DFT results

Within r2SCAN+D3(BJ)-ATM, monoclinic Cu2CdSiS2Te2 (C2, #5) is found to have a cell volume V (16 atoms) of 366.4 Å³ and a volume per atom of 22.90 Å³. monoclinic CoNi6 (C2/m, #12) was studied in PET-OMat-S (machine-learned potential), where its unit-cell volume equals 150.8 Å³, its number of atoms in the cell equals 14 and its volume per atom equals 10.77 Å³. MgCdS2 (R3m) was studied in DFT (PBE), where its unit cell volume (hexagonal axes, 12 atoms) equals 293.5 Å³. Within r2SCAN meta-GGA, CoSc7Cl12 (R-3) is found to have a unit cell volume (hexagonal axes, 60 atoms) of 1403 Å³. Within DFT (PBE), cubic Cr3Fe2B (P4132, #213) is found to have a unit-cell volume (Z = 4) of 257.3 Å³ and a volume per atom of 10.72 Å³. Within PET-OMat-S+D3(BJ) (machine-learned potential), vacancy-ordered double perovskite Rb2HfCl6 is found to have a cell volume V of 1040 Å³ and a number of formula units Z of 4. Within DFT-LDA, K4H3Br (Pmmm) is found to have a cell volume V (Z = 1) of 197.0 Å³ and a volume per atom of 24.62 Å³. Within r2SCAN meta-GGA, cubic Ti3SiC (Pm-3m, #221) is found to have a unit cell volume of 69.60 Å³, a number of atoms in the cell of 5 and a volume per atom of 13.92 Å³. Fe4Ta2O9 (C2) was studied in r2SCAN+U+rVV10, where its unit cell volume (Z = 4) equals 671.4 Å³ and its volume per atom equals 11.19 Å³. Within DFT (PBEsol), rhombohedral RbReCl6 (R-3, #148) is found to have a unit cell volume (hexagonal axes, 24 atoms) of 629.3 Å³. Within SevenNet-l3i5 (machine-learned potential), L21 Co2FeAl is found to have a unit cell volume (16 atoms) of 185.6 Å³. ZrCuSiAs-type SmMnAsO (P4/nmm) was studied in r2SCAN meta-GGA, where its unit cell volume equals 143.8 Å³ and its number of atoms in the cell equals 8.